Q: What does r2SCAN+SOC give for ordered Ba₀.₅Sr₀.₅F (space group R3̄m, rhombohedral)?
A: The E_f is -3.1 eV atom⁻¹.

Task: estimate the r²SCAN result for ordered ScZn₂.₅Hg₀.₅ (space group Amm2, orthorhombic) (with the lattice vectors of Sc₂Zn₅In).
Answer: calculated band gap 0.0 eV

Q: What does r²SCAN give for AlSrBa (space group I4mm, tetragonal)?
A: The modulus of rigidity is 11.1 GPa, the Young modulus is 27.3 GPa, the transverse contraction ratio is 0.23, the ρ is 3.30 g cm⁻³, the bulk modulus (K) is 16.4 GPa and the universal anisotropy factor AU is 0.67.

Task: estimate the r²SCAN result for Al₂ZnIrBa (space group P4/mmm, tetragonal).
Answer: Vzz(Ba) 0.36 ×10²¹ V/m², ηQ(Ba) 0.00, size of the Ba NMR quadrupolar coupling CQ 2.03 MHz, highest zero-field quadrupole resonance frequency of the Ba nuclei 1.02 MHz, Vzz(Zn) -15.7 ×10²¹ V/m² and ηQ(Zn) 0.00